Q: What does r2SCAN meta-GGA give for Dy2Ge2In [P4/mbm, no. 127]?
A: The unit cell volume (10 atoms) is 224.8 Å³.

Task: estimate the GGA-PBEsol result for MoV [Fd-3m, no. 227].
Answer: unit cell volume (16 atoms) 225.7 Å³

Task: estimate the r2SCAN meta-GGA result for ReRu3Si2 [P4/mmm, no. 123].
Answer: unit cell volume (Z = 1) 77.34 Å³ and volume per atom 12.89 Å³

Q: What does PET-MAD-S 1.6 (machine-learned potential) give for CSiSnTa [P3m1, no. 156]?
A: The unit cell volume is 200.3 Å³ and the number of formula units Z is 3.

Q: What does GGA-PBEsol give for AuBi3Co [P21/m, no. 11]?
A: The unit cell volume is 238.3 Å³, the number of atoms in the cell is 10 and the volume per atom is 23.83 Å³.

Q: What does r2SCAN meta-GGA give for Au2BaMgO8V2 [P-3, no. 147]?
A: The unit cell volume (Z = 1) is 192.8 Å³.

Task: estimate the r2SCAN meta-GGA result for Ca3MoO6Sc [R-3c, no. 167].
Answer: unit cell volume (hexagonal axes, 66 atoms) 833.6 Å³

Q: What does DFT-LDA give for Cu2MgSSiTe3 [Cm, no. 8]?
A: The unit cell volume is 385.2 Å³, the number of formula units Z is 2 and the volume per atom is 24.08 Å³.

Q: What does PET-OMAD-S (machine-learned potential) give for Mo3W4 [C2/m, no. 12]?
A: The unit cell volume (Z = 2) is 217.8 Å³ and the volume per atom is 15.56 Å³.

Q: What does GGA-PBEsol give for CoGaGeSc2 [C2/m, no. 12]?
A: The unit cell volume (Z = 4) is 333.7 Å³ and the volume per atom is 16.68 Å³.

Q: What does rev-vdW-DF2 give for TaReS3Te [P3m1]?
A: The unit cell volume (6 atoms) is 119.6 Å³.

Task: estimate the r2SCAN meta-GGA result for beta-cesium chloride.
Answer: unit cell volume (8 atoms) 343.7 Å³ and volume per atom 42.96 Å³

Q: What does r2SCAN+U give for InO3V [P-1, no. 2]?
A: The unit cell volume is 940.0 Å³, the number of atoms in the cell is 80 and the volume per atom is 11.75 Å³.

Task: estimate the PET-OMat-S (machine-learned potential) result for Sc2TiRu3 [P-3m1].
Answer: unit cell volume 94.94 Å³, number of atoms in the cell 6 and volume per atom 15.82 Å³

Task: estimate the r2SCAN meta-GGA result for As4Ba2CoMn3 [P42/mcm, no. 132].
Answer: unit cell volume (Z = 2) 455.4 Å³

Q: What does r2SCAN+rVV10 give for Ba2Nb2O12TiW [P1, no. 1]?
A: The unit cell volume is 243.5 Å³ and the number of formula units Z is 1.

Q: What does PET-OMAD-S (machine-learned potential) give for MgSr5 [R32, no. 155]?
A: The unit cell volume (hexagonal axes) is 828.5 Å³ and the number of atoms in the cell is 18.

Task: estimate the r2SCAN+rVV10 result for ClCsRb [P4/nmm, no. 129].
Answer: unit cell volume 336.9 Å³, number of formula units Z 2 and volume per atom 56.15 Å³

Q: What does r2SCAN+rVV10 give for AgTi2VSe6 [P-31m]?
A: The unit cell volume (10 atoms) is 216.4 Å³ and the volume per atom is 21.64 Å³.

Q: What does DFT-LDA give for Si11Sn [Pmm2, no. 25]?
A: The unit cell volume is 248.3 Å³ and the number of atoms in the cell is 12.

Q: What does r2SCAN meta-GGA give for Mg2Na3O6Ta [C2/m, no. 12]?
A: The unit cell volume is 262.1 Å³ and the number of atoms in the cell is 24.

Task: estimate the PET-OMat-S (machine-learned potential) result for Ga4InSb5 [R3m, no. 160].
Answer: unit cell volume (hexagonal axes) 939.6 Å³ and number of formula units Z 3

Q: What does GGA-PBE give for BiGe2SbSeTe4 [Cm, no. 8]?
A: The unit cell volume is 580.8 Å³, the number of atoms in the cell is 18 and the volume per atom is 32.27 Å³.

Q: What does r2SCAN meta-GGA give for DyNi6Si4 [P-6m2, no. 187]?
A: The unit cell volume (Z = 1) is 136.5 Å³.